Calculated properties

r²SCAN + SOC predicts that Zr3CoIr (C2/m) has an orbital moments (spins along b, Ir) of 0.003 μB. SevenNet-l3i5 (machine-learned potential) gives Zr2NbMoC3 (R3m) a shear modulus (Hill average) of 81.38 GPa, a Young's modulus (Hill average) of 213.8 GPa, an elastic constant C11 of 335.2 GPa, an elastic constant C12 of 154.3 GPa, an elastic constant C13 of 121.5 GPa and an elastic constant C33 of 274.6 GPa.